DFT results

When Tl2Se3(PF6)2 (P1) is calculated with HSE06 with spin-orbit coupling, the HSE06+SOC band gap is 2.38 eV, the HSE06 spin splitting at the valence band maximum is 247 meV, the fraction of the valence-band-edge spin texture along a single axis (HSE06) is 100 %, the conduction-band-edge spin splitting calculated with HSE06 is 11 meV and the Rashba parameter at the conduction band minimum (HSE06) is 0.37 eV Å.
We ran HSE06 with spin-orbit coupling on cubic K₂NiBr₆ (Fm3̄m) and found that its HSE06+SOC band gap is 0.67 eV, its HSE06 spin splitting at the valence band maximum is 0.000 meV, its VBM Rashba splitting coefficient calculated with HSE06 is 0.00 eV Å, its conduction-band-edge spin splitting calculated with HSE06 is 0.000 meV and its Rashba parameter at the conduction band minimum (HSE06) is 0.00 eV Å.
We ran HSE06 with spin-orbit coupling on orthorhombic Cs₂Te₂O₅ (Imm2) and found that its HSE06+SOC band gap is 2.82 eV, its HSE06 spin splitting at the valence band maximum is 18 meV, its VBM Rashba splitting coefficient calculated with HSE06 is 0.29 eV Å, its fraction of the valence-band-edge spin texture along a single axis (HSE06) is 65 %, its HSE06 overall share of valence-band-edge spins along a single axis is 65 % and its conduction-band-edge spin splitting calculated with HSE06 is 17 meV.